{"formula": "MgSnO3 (magnesium metastannate)", "sg": "Cmcm", "xc": "rigid-ion Morse (force field)", "unit cell volume (Z = 4) [Å³]": 219.8}
{"formula": "InAlO2", "sg": "Pna21", "xc": "DFT (PBEsol)", "unit cell volume [Å³]": 252.8, "number of formula units Z": 4}
{"formula": "RbBaLuF6", "sg": "P-6", "xc": "r2SCAN meta-GGA", "unit cell volume (Z = 1) [Å³]": 137.1, "volume per atom [Å³]": 15.23}
{"formula": "CuMnF4", "sg": "I4/mcm", "xc": "r2SCAN+rVV10", "unit cell volume (24 atoms) [Å³]": 264.5}
{"formula": "KY2Th6Al14Te2", "sg": "P-6m2", "xc": "r2SCAN meta-GGA", "unit cell volume (25 atoms) [Å³]": 631.8}
{"formula": "Tl3AsSe3 (thallium arsenic selenide)", "sg": "R3m", "xc": "r2SCAN meta-GGA", "unit cell volume (hexagonal axes, Z = 3) [Å³]": 632.7, "volume per atom [Å³]": 30.13}
{"formula": "PtNi5", "sg": "Pmmm", "xc": "EAM (force field)", "unit cell volume (Z = 1) [Å³]": 67.85, "volume per atom [Å³]": 11.31}
{"formula": "HfNb3O6", "sg": "R-3", "xc": "r2SCAN meta-GGA", "unit cell volume (hexagonal axes, 60 atoms) [Å³]": 837.6}
{"formula": "ScPd2Si2", "sg": "I4/mmm", "xc": "DFT (PBEsol)", "unit cell volume (10 atoms) [Å³]": 157.2, "volume per atom [Å³]": 15.72}
{"formula": "HfCd", "sg": "P4/nmm", "xc": "DFT (PBEsol)", "unit cell volume (4 atoms) [Å³]": 82.70}
{"formula": "Rb2TlVCl6", "sg": "P21/m", "xc": "r2SCAN+U+rVV10", "unit cell volume [Å³]": 589.6, "number of atoms in the cell": 20}
{"formula": "In3Al2As5", "sg": "R3m", "xc": "HSE06 hybrid DFT", "unit cell volume (hexagonal axes) [Å³]": 785.6, "number of atoms in the cell": 30}
{"formula": "ScInGa2Al3N7", "sg": "Cm", "xc": "r2SCAN meta-GGA", "unit cell volume (28 atoms) [Å³]": 333.5}
{"formula": "La2Cu2AlGa5", "sg": "Amm2", "xc": "PET-OMat-S (machine-learned potential)", "unit cell volume [Å³]": 390.7, "number of atoms in the cell": 20}
{"formula": "AgSc2Au", "sg": "Fm-3m", "xc": "DFT-LDA", "unit cell volume (16 atoms) [Å³]": 294.1}
{"formula": "MnHf8Te6", "sg": "Pmmn", "xc": "r2SCAN meta-GGA", "unit cell volume (30 atoms) [Å³]": 757.2}